MgScIr4Ga2 in P4/mmm, neutral Ga-on-Mg antisite, 32-atom cell, from the pure elements | MS1 (remark: doubtful: it includes the strain energy of another functional's geometry) | defect formation energy -0.39 eV
LaRhAu2 in C2/c | r2SCAN | plasma frequency 3.11 eV | rms Fermi velocity 4.57 ×10⁵ m/s | resistivity times mean free path 25.4 ×10⁻¹⁶ Ω m² | lowest plasma frequency 2.70 eV | highest plasma frequency 3.41 eV | resistivity times mean free path along best axis 21.5 ×10⁻¹⁶ Ω m²
β-mercury peroxide, temperature: 300 | HSE06+D3 | lattice thermal conductivity along c at 300 K by the Boltzmann equation in HSE06 2.36 W/(m K)
C16H16Ag2F6N2O6S4 in P-1 | r²SCAN+rVV10 | electrons per atom (filled shells, F 2p) 5.1 | band centre from the valence band top (filled shells, F 2p) -7.01 eV
SrCa8Bi6 in R-3 | r²SCAN and r²SCAN+rVV10 | static permittivity 14.6
AgAu2In6Ni3Pd3 in #146 | PBEsol | energy of formation -0.27 eV per atom
amorphous La0.9Y0.1O1.09N0.27 on top of 4H-SiC | r²SCAN with hybrid band edges (remark: a learned potential made the glass; this method failed a lab check: barrier for electrons) | electron barrier -0.089 eV
Au2In2MgNa in #164 | r2SCAN | lowest optical phonon at the zone centre (negative if imaginary) 25.69 cm⁻¹
TiO2(100) [P4_2/mnm]/orthorhombic PbZrO3(011) heterojunction | r²SCAN+rVV10 with HSE06 band edges | valence offset (film less substrate) -0.86 eV | conduction offset (film less substrate) -1.02 eV
Ca3Hg2 in P4/mbm | r2SCAN | interband ε2 (3 eV) 1.7 | interband ε2 (5 eV) 4.1
BaCo2Si2O7 in C2/c | r²SCAN+U and HSE06 | static permittivity 9.3
Sc3RuC4 in C2/m | r2SCAN (remark: metallic, and in good metals electrons carry most of the heat) | bulk over shear modulus 1.56 | longitudinal sound speed 8.35 km/s | transverse sound speed 4.91 km/s | mean sound speed 5.44 km/s | Debye temperature 717 K | minimum lattice thermal conductivity 2.0 W/(m K)
AlNiPt2 in #123 | r²SCAN+rVV10 | energy of formation -0.68 eV per atom
TaTiZn2 in #123 | r2SCAN | elastic constant (C11) 263 GPa | elastic constant (C12) 68.3 GPa | elastic constant (C13) 107 GPa | elastic constant (C33) 191 GPa | elastic constant (C44) 123 GPa | elastic constant (C66) 41.7 GPa
AsCuGeS in #160, H_i, in the growth that favours it most | r²SCAN with HSE06 band edges | formation energy with Fermi level in mid gap 1.54 eV
K2SbF5 in Cmcm | r2SCAN (remark: has imaginary modes) | electronic permittivity 2.29 | ionic permittivity 5.16 | refractive index 1.51 | birefringence 0.061 | reflectance below the gap 0.042 | electronic polarisability 9.71 Å³ per formula unit